{"formula": "I4/mmm Cs2HgO2(001) on P-4m2 AlInAs2(100) [zincblende (110)]", "xc": "r²SCAN+rVV10 with HSE06 band edges", "valence band discontinuity ΔE_v (positive if higher in Cs2HgO2) [eV]": 0.47, "conduction band discontinuity ΔE_c (positive if higher in Cs2HgO2) [eV]": 2.48}
{"formula": "I-42d CuAlS2(110) on top of Fd-3m Si(110), fit 2", "xc": "r²SCAN+rVV10 with HSE06 band edges", "valence band discontinuity ΔE_v (positive if higher in CuAlS2) [eV]": -1.24, "conduction band discontinuity ΔE_c (positive if higher in CuAlS2) [eV]": 0.783}
{"formula": "I41/a BaWO4(001) on I-4 Cu2ZnSnS4(001), fit 2", "xc": "r²SCAN+rVV10 with HSE06 band edges", "valence band discontinuity ΔE_v (positive if higher in BaWO4) [eV]": -3.41, "conduction band discontinuity ΔE_c (positive if higher in BaWO4) [eV]": 1.48}
{"formula": "P-4m2 AlGaAs2(100) [zincblende (110)] on top of I41/a BaMoO4(001), fit 2", "xc": "r²SCAN+rVV10 with HSE06 band edges", "valence band discontinuity ΔE_v (positive if higher in AlGaAs2) [eV]": 4.10, "conduction band discontinuity ΔE_c (positive if higher in AlGaAs2) [eV]": 0.327}
{"formula": "R-3m Cs2O(10-14) on top of P-4m2 Ga2AsP(112) [zincblende (110)]", "xc": "r²SCAN+rVV10 with HSE06 band edges", "valence band discontinuity ΔE_v (positive if higher in Cs2O) [eV]": 0.404, "conduction band discontinuity ΔE_c (positive if higher in Cs2O) [eV]": 0.912}
{"formula": "P-43m Cu3NbSe4(110) on I-42d CuGaSe2(110)", "xc": "r²SCAN+rVV10 with HSE06 band edges", "valence band discontinuity ΔE_v (positive if higher in Cu3NbSe4) [eV]": 0.0429, "conduction band discontinuity ΔE_c (positive if higher in Cu3NbSe4) [eV]": 0.828}
{"formula": "P3121 Te(10-10) on Fm-3m HfO2(110)", "xc": "r²SCAN+rVV10 with HSE06 band edges", "valence band discontinuity ΔE_v (positive if higher in Te) [eV]": 1.92, "conduction band discontinuity ΔE_c (positive if higher in Te) [eV]": -3.10}
{"formula": "F-43m CdTe(100) on top of P21/c ZrO2(11-1)", "xc": "r²SCAN+rVV10 with HSE06 band edges", "valence band discontinuity ΔE_v (positive if higher in CdTe) [eV]": 3.17, "conduction band discontinuity ΔE_c (positive if higher in CdTe) [eV]": -0.738}
{"formula": "F-43m CdTe(110) on top of R3m Ga3PO7(11-20)", "xc": "r²SCAN+rVV10 with HSE06 band edges", "valence band discontinuity ΔE_v (positive if higher in CdTe) [eV]": 2.23, "conduction band discontinuity ΔE_c (positive if higher in CdTe) [eV]": -1.95}
{"formula": "Pna21 BiInO3(010) on F-43m ZnTe(110)", "xc": "r²SCAN+rVV10 with HSE06 band edges", "valence band discontinuity ΔE_v (positive if higher in BiInO3) [eV]": -1.67}
{"formula": "P21/c HfO2(10-1) on P21/c La2SiO5(100), fit 2", "xc": "r²SCAN+rVV10 with HSE06 band edges", "valence band discontinuity ΔE_v (positive if higher in HfO2) [eV]": -0.0344, "conduction band discontinuity ΔE_c (positive if higher in HfO2) [eV]": -0.611}
{"formula": "Fm-3m CaS(100) on top of Fdd2 Au2O3(010), fit 2", "xc": "r²SCAN+rVV10 with HSE06 band edges", "valence band discontinuity ΔE_v (positive if higher in CaS) [eV]": 0.417, "conduction band discontinuity ΔE_c (positive if higher in CaS) [eV]": 1.31}